Calculated properties

When Pb₂LaUS₆ [R3, #146] is calculated with r2SCAN+rVV10, the total spin moment is 0.00 μB/formula unit.

We ran PBEsol on NaPrRuH₆ [P4₂/mmc, #131] (remark: another spin order may be lower) and found that its total spin moment is 2.00 μB/formula unit.

We ran PBEsol on MnWB [P4/mbm, #127] (remark: doubtful; another spin order may be lower) and found that its total spin moment is 0.88 μB/formula unit.

We ran PBE on K₄CdAs₂ [R3̄m, #166] and found that its total spin moment is 0.00 μB/formula unit.

We ran r2SCAN+U+rVV10 on TlMoCl₆ [R3, #146] and found that its total spin moment is 0.00 μB/formula unit.

We ran r²SCAN on BaCo(CO₃)₂ [R3̄, #148] and found that its total spin moment is 0.00 μB/formula unit.

We ran r²SCAN on Cu₂InCrS₄ [Cm, #8] and found that its total spin moment is 0.00 μB/formula unit.

When NiInSn₂ [Cmce, #64] is calculated with r²SCAN, the total spin moment is 0.00 μB/formula unit.

When FeAl₂CrO₆ [Pc, #7] is calculated with r2SCAN+U, the total spin moment is 0.00 μB/formula unit.

When Mg2Ru4SnSb [R-3m] is calculated with r²SCAN, the total spin moment is 0.00 μB/formula unit.

When EuGdO₂Br [C2/m, #12] is calculated with PBE, the total spin moment is 0.00 μB/formula unit.

We ran HSE06+D3 on Li4Cd2Si2TeSe7 [Pm] and found that its total spin moment is 0.00 μB/formula unit.

We ran r²SCAN on Hg₃Au₂Ir₃Te₆ [Cmcm, #63] and found that its total spin moment is 0.00 μB/formula unit.

We ran r2SCAN+rVV10 on TlRhO₂(OH)₂ [C2/c, #15] and found that its total spin moment is 0.00 μB/formula unit.

When TiReCo₄ [F4̄3m, #216] is calculated with TPSS (remark: another spin order may be lower), the total spin moment is 5.82 μB/formula unit.

We ran r2SCAN+rVV10 on HgBO₂ [P2₁/c, #14] and found that its total spin moment is 0.00 μB/formula unit.

When La₁₆Pd₁₅ZnSb₃₂ [I4̄2m, #121] is calculated with r2SCAN+rVV10, the total spin moment is 0.00 μB/formula unit.

We ran r²SCAN on Ba₆Pd [P2₁/m, #11] and found that its total spin moment is 0.24 μB/formula unit.

We ran r²SCAN on Ni₂ZnB [C2/m, #12] and found that its total spin moment is 0.00 μB/formula unit.

We ran optB88-vdW+SOC on HfMnRu₂ [P4/mmm, #123] and found that its total spin moment is 3.36 μB/formula unit.

We ran r²SCAN on olivine-type NaLuSiO₄ and found that its total spin moment is 0.00 μB/formula unit.

We ran r2SCAN+U on KCuMnF₆ [C2/c, #15] and found that its total spin moment is 0.00 μB/formula unit.

When Fe₅Co₄Ni [P4/mmm, #123] is calculated with RPBE (remark: another spin order may be lower), the total spin moment is 21.59 μB/formula unit.

When Y4CoGa3W4O24 [P1] is calculated with r2SCAN+rVV10, the total spin moment is 0.00 μB/formula unit.